## Ba3Mn2S7 (I4/mmm)
r²SCAN results
isochoric heat capacity (50 K): 107 J/(mol K)
isochoric heat capacity (100 K): 206 J/(mol K)
isochoric heat capacity (200 K): 269 J/(mol K)
isochoric heat capacity (298 K): 284 J/(mol K)
isochoric heat capacity (600 K): 295 J/(mol K)
isochoric heat capacity (1000 K): 298 J/(mol K)

## BaCuCO3F2 (P63/m)
r²SCAN results
isochoric heat capacity (50 K): 35.2 J/(mol K)
isochoric heat capacity (100 K): 80.0 J/(mol K)
isochoric heat capacity (200 K): 124.8 J/(mol K)
isochoric heat capacity (298 K): 146.4 J/(mol K)
isochoric heat capacity (600 K): 176.0 J/(mol K)
isochoric heat capacity (1000 K): 189.6 J/(mol K)

## MgCdO2 (Cm)
r²SCAN results
isochoric heat capacity (50 K): 16.4 J/(mol K)
isochoric heat capacity (100 K): 33.2 J/(mol K)
isochoric heat capacity (200 K): 62.8 J/(mol K)
isochoric heat capacity (298 K): 78.8 J/(mol K)
isochoric heat capacity (600 K): 93.6 J/(mol K)
isochoric heat capacity (1000 K): 97.6 J/(mol K)

## cuprous oxide (Cu2O) (Pn-3m)
r²SCAN results
isochoric heat capacity (50 K): 26.7 J/(mol K)
isochoric heat capacity (100 K): 40.5 J/(mol K)
isochoric heat capacity (200 K): 53.4 J/(mol K)
isochoric heat capacity (298 K): 61.5 J/(mol K)
isochoric heat capacity (600 K): 70.5 J/(mol K)
isochoric heat capacity (1000 K): 73.2 J/(mol K)
observed: heat capacity = 63.6 J/(mol K) (298 K)

## BaGeAs2O8 (C2/m)
r²SCAN results
isochoric heat capacity (50 K): 40 J/(mol K)
isochoric heat capacity (100 K): 95 J/(mol K)
isochoric heat capacity (200 K): 172 J/(mol K)
isochoric heat capacity (298 K): 215 J/(mol K)
isochoric heat capacity (600 K): 270 J/(mol K)
isochoric heat capacity (1000 K): 288 J/(mol K)

## CrAlGa2Se6 (C2/c)
r²SCAN results
isochoric heat capacity (50 K): 75 J/(mol K)
isochoric heat capacity (100 K): 154 J/(mol K)
isochoric heat capacity (200 K): 216 J/(mol K)
isochoric heat capacity (298 K): 233 J/(mol K)
isochoric heat capacity (600 K): 245 J/(mol K)
isochoric heat capacity (1000 K): 248 J/(mol K)

## hexagonal vanadium diboride (VB2)
r²SCAN results
isochoric heat capacity (50 K): 0.9 J/(mol K)
isochoric heat capacity (100 K): 9.3 J/(mol K)
isochoric heat capacity (200 K): 29.4 J/(mol K)
isochoric heat capacity (298 K): 44.4 J/(mol K)
isochoric heat capacity (600 K): 63.9 J/(mol K)
isochoric heat capacity (1000 K): 70.5 J/(mol K)
observed: heat capacity = 47 J/(mol K) (298.15 K)

## iodine pentoxide (I2O5) (P21/c)
r2SCAN+rVV10 results
isochoric heat capacity (50 K): 32.2 J/(mol K)
isochoric heat capacity (100 K): 67.9 J/(mol K)
isochoric heat capacity (200 K): 112.0 J/(mol K)
isochoric heat capacity (298 K): 135.8 J/(mol K)
isochoric heat capacity (600 K): 161.7 J/(mol K)
isochoric heat capacity (1000 K): 169.4 J/(mol K)

## CdCu2GeTe3Se (Cm)
r2SCAN+rVV10 results
isochoric heat capacity (50 K): 85.6 J/(mol K)
isochoric heat capacity (100 K): 148.0 J/(mol K)
isochoric heat capacity (200 K): 183.2 J/(mol K)
isochoric heat capacity (298 K): 192.0 J/(mol K)
isochoric heat capacity (600 K): 197.6 J/(mol K)
isochoric heat capacity (1000 K): 199.2 J/(mol K)

## Ge7Si9 (Pm)
r²SCAN results
isochoric heat capacity (50 K): 66 J/(mol K)
isochoric heat capacity (100 K): 160 J/(mol K)
isochoric heat capacity (200 K): 286 J/(mol K)
isochoric heat capacity (298 K): 338 J/(mol K)
isochoric heat capacity (600 K): 382 J/(mol K)
isochoric heat capacity (1000 K): 394 J/(mol K)

## Al2Ta3C (P4132)
r²SCAN results
isochoric heat capacity (50 K): 25.8 J/(mol K)
isochoric heat capacity (100 K): 67.8 J/(mol K)
isochoric heat capacity (200 K): 108.6 J/(mol K)
isochoric heat capacity (298 K): 126.0 J/(mol K)
isochoric heat capacity (600 K): 142.8 J/(mol K)
isochoric heat capacity (1000 K): 147.0 J/(mol K)

## barium calcium carbonate (BaCa(CO3)2) (P321)
r²SCAN results
isochoric heat capacity (50 K): 35 J/(mol K)
isochoric heat capacity (100 K): 90 J/(mol K)
isochoric heat capacity (200 K): 137 J/(mol K)
isochoric heat capacity (298 K): 162 J/(mol K)
isochoric heat capacity (600 K): 208 J/(mol K)
isochoric heat capacity (1000 K): 231 J/(mol K)

## FeOF3 (P-1)
r2SCAN+U+rVV10 results
isochoric heat capacity (50 K): 28.5 J/(mol K)
isochoric heat capacity (100 K): 55.5 J/(mol K)
isochoric heat capacity (200 K): 88.0 J/(mol K)
isochoric heat capacity (298 K): 102.5 J/(mol K)
isochoric heat capacity (600 K): 116.5 J/(mol K)
isochoric heat capacity (1000 K): 121.5 J/(mol K)

## HoNa3Cl6 (P21/c)
r2SCAN+rVV10 results
isochoric heat capacity (50 K): 94 J/(mol K)
isochoric heat capacity (100 K): 174 J/(mol K)
isochoric heat capacity (200 K): 224 J/(mol K)
isochoric heat capacity (298 K): 238 J/(mol K)
isochoric heat capacity (600 K): 246 J/(mol K)
isochoric heat capacity (1000 K): 248 J/(mol K)

## CuVP2O8 (P21/m)
r²SCAN results
isochoric heat capacity (50 K): 23 J/(mol K)
isochoric heat capacity (100 K): 71 J/(mol K)
isochoric heat capacity (200 K): 146 J/(mol K)
isochoric heat capacity (298 K): 193 J/(mol K)
isochoric heat capacity (600 K): 259 J/(mol K)
isochoric heat capacity (1000 K): 283 J/(mol K)

## Cr4MnZnS8 (F-43m)
r²SCAN results
isochoric heat capacity (50 K): 45 J/(mol K)
isochoric heat capacity (100 K): 146 J/(mol K)
isochoric heat capacity (200 K): 266 J/(mol K)
isochoric heat capacity (298 K): 307 J/(mol K)
isochoric heat capacity (600 K): 337 J/(mol K)
isochoric heat capacity (1000 K): 344 J/(mol K)

## calcium zirconium sulfide (CaZrS3) (Pnma)
r²SCAN results
isochoric heat capacity (50 K): 22.5 J/(mol K)
isochoric heat capacity (100 K): 63.5 J/(mol K)
isochoric heat capacity (200 K): 102.0 J/(mol K)
isochoric heat capacity (298 K): 113.5 J/(mol K)
isochoric heat capacity (600 K): 122.0 J/(mol K)
isochoric heat capacity (1000 K): 123.5 J/(mol K)

## α-zinc pyrovanadate (Zn2V2O7)
r²SCAN results
isochoric heat capacity (50 K): 40 J/(mol K)
isochoric heat capacity (100 K): 95 J/(mol K)
isochoric heat capacity (200 K): 166 J/(mol K)
isochoric heat capacity (298 K): 204 J/(mol K)
isochoric heat capacity (600 K): 250 J/(mol K)
isochoric heat capacity (1000 K): 264 J/(mol K)

## VMg2F6 (P42/mnm)
r2SCAN+U results
isochoric heat capacity (50 K): 18.9 J/(mol K)
isochoric heat capacity (100 K): 71.1 J/(mol K)
isochoric heat capacity (200 K): 148.5 J/(mol K)
isochoric heat capacity (298 K): 182.7 J/(mol K)
isochoric heat capacity (600 K): 212.4 J/(mol K)
isochoric heat capacity (1000 K): 220.5 J/(mol K)

## VP2O7 (Fdd2)
r2SCAN+U results
isochoric heat capacity (50 K): 24 J/(mol K)
isochoric heat capacity (100 K): 61 J/(mol K)
isochoric heat capacity (200 K): 119 J/(mol K)
isochoric heat capacity (298 K): 155 J/(mol K)
isochoric heat capacity (600 K): 210 J/(mol K)
isochoric heat capacity (1000 K): 233 J/(mol K)

## L12 Rh3V
r²SCAN results
isochoric heat capacity (50 K): 20.0 J/(mol K)
isochoric heat capacity (100 K): 59.6 J/(mol K)
isochoric heat capacity (200 K): 86.8 J/(mol K)
isochoric heat capacity (298 K): 93.6 J/(mol K)
isochoric heat capacity (600 K): 98.0 J/(mol K)
isochoric heat capacity (1000 K): 99.2 J/(mol K)

## Sr6ScGa(BO3)6 (R-3)
r²SCAN results
isochoric heat capacity (50 K): 83 J/(mol K)
isochoric heat capacity (100 K): 243 J/(mol K)
isochoric heat capacity (200 K): 432 J/(mol K)
isochoric heat capacity (298 K): 538 J/(mol K)
isochoric heat capacity (600 K): 691 J/(mol K)
isochoric heat capacity (1000 K): 752 J/(mol K)

## Ga2ZnGeN4 (I-42m)
r²SCAN results
isochoric heat capacity (50 K): 16.0 J/(mol K)
isochoric heat capacity (100 K): 52.8 J/(mol K)
isochoric heat capacity (200 K): 105.6 J/(mol K)
isochoric heat capacity (298 K): 140.0 J/(mol K)
isochoric heat capacity (600 K): 180.0 J/(mol K)
isochoric heat capacity (1000 K): 192.0 J/(mol K)

## CAS2 (CaAl2Si2O8) (P-3c1)
r²SCAN results
isochoric heat capacity (50 K): 21 J/(mol K)
isochoric heat capacity (100 K): 73 J/(mol K)
isochoric heat capacity (200 K): 153 J/(mol K)
isochoric heat capacity (298 K): 207 J/(mol K)
isochoric heat capacity (600 K): 280 J/(mol K)
isochoric heat capacity (1000 K): 307 J/(mol K)
observed: CaAl2Si2O8 (anorthite, P-1): heat capacity = 211.42 J/(mol K) (298 K)

## Cr2ScYO8 (F222)
r2SCAN+U results
isochoric heat capacity (50 K): 31 J/(mol K)
isochoric heat capacity (100 K): 100 J/(mol K)
isochoric heat capacity (200 K): 184 J/(mol K)
isochoric heat capacity (298 K): 224 J/(mol K)
isochoric heat capacity (600 K): 274 J/(mol K)
isochoric heat capacity (1000 K): 289 J/(mol K)

## molybdenum trifluoride (MoF3) (R-3c)
r2SCAN+U results
isochoric heat capacity (50 K): 16.4 J/(mol K)
isochoric heat capacity (100 K): 41.2 J/(mol K)
isochoric heat capacity (200 K): 70.0 J/(mol K)
isochoric heat capacity (298 K): 82.8 J/(mol K)
isochoric heat capacity (600 K): 94.8 J/(mol K)
isochoric heat capacity (1000 K): 98.0 J/(mol K)

## Sn2CrBa3O9 (C2/m)
r2SCAN+U results
isochoric heat capacity (50 K): 52 J/(mol K)
isochoric heat capacity (100 K): 146 J/(mol K)
isochoric heat capacity (200 K): 258 J/(mol K)
isochoric heat capacity (298 K): 308 J/(mol K)
isochoric heat capacity (600 K): 354 J/(mol K)
isochoric heat capacity (1000 K): 366 J/(mol K)

## NpCuKS3 (Cmcm)
r²SCAN results
isochoric heat capacity (50 K): 45.6 J/(mol K)
isochoric heat capacity (100 K): 91.8 J/(mol K)
isochoric heat capacity (200 K): 129.0 J/(mol K)
isochoric heat capacity (298 K): 139.8 J/(mol K)
isochoric heat capacity (600 K): 147.0 J/(mol K)
isochoric heat capacity (1000 K): 148.8 J/(mol K)

## SnPtY (P-62m)
r²SCAN results
isochoric heat capacity (50 K): 32.1 J/(mol K)
isochoric heat capacity (100 K): 57.9 J/(mol K)
isochoric heat capacity (200 K): 69.9 J/(mol K)
isochoric heat capacity (298 K): 72.6 J/(mol K)
isochoric heat capacity (600 K): 74.1 J/(mol K)
isochoric heat capacity (1000 K): 74.7 J/(mol K)

## Ga7BN8 (Cm)
r²SCAN results
isochoric heat capacity (50 K): 24 J/(mol K)
isochoric heat capacity (100 K): 91 J/(mol K)
isochoric heat capacity (200 K): 195 J/(mol K)
isochoric heat capacity (298 K): 269 J/(mol K)
isochoric heat capacity (600 K): 355 J/(mol K)
isochoric heat capacity (1000 K): 382 J/(mol K)

## Co3Ta (R-3m)
r²SCAN results
isochoric heat capacity (50 K): 19.6 J/(mol K)
isochoric heat capacity (100 K): 55.2 J/(mol K)
isochoric heat capacity (200 K): 84.4 J/(mol K)
isochoric heat capacity (298 K): 92.4 J/(mol K)
isochoric heat capacity (600 K): 98.0 J/(mol K)
isochoric heat capacity (1000 K): 99.2 J/(mol K)

## full-Heusler BiAuSr2
r2SCAN+rVV10 results
isochoric heat capacity (50 K): 67.6 J/(mol K)
isochoric heat capacity (100 K): 89.2 J/(mol K)
isochoric heat capacity (200 K): 96.8 J/(mol K)
isochoric heat capacity (298 K): 98.4 J/(mol K)
isochoric heat capacity (600 K): 99.6 J/(mol K)
isochoric heat capacity (1000 K): 99.6 J/(mol K)